Simulation summary

r²SCAN gives BaPtBi [P213] a magnetic moment of 0.00 μB per formula unit.